DFT results

| Compound | Symmetry | System | Method | AIMD melt density at 1600 K [g/cc] | Average diffusion constant of atoms in the liquid at T = 1600 K by ab initio MD [10⁻⁵ cm²/s] | Electronic density of states at the Fermi level of the liquid at 1600 K from ab initio molecular dynamics [per eV and atom] |
|---|---|---|---|---|---|---|
| NiBaGe3 | #107 | temperature: 1600, phases: melt | DFT (r2SCAN) | 5.10 | 4.1 | 0.53 |